First-principles data

Li₂SiTe₃ (space group Imm2); DFT (PBEsol); volume of the conventional unit cell (Z = 2) 343.6 Å³
Sc2N (space group P-3m1); r2SCAN+rVV10; volume of the conventional unit cell (3 atoms) 48.47 Å³; volume per atom 16.16 Å³